- orthorhombic Ba₂Mn₂O₅ (space group Imma, orthorhombic): r2SCAN+U average vibrational frequency of the barium atoms 111 cm⁻¹, average vibrational frequency of the manganese atoms 251 cm⁻¹, average vibrational frequency of the oxygen atoms 310 cm⁻¹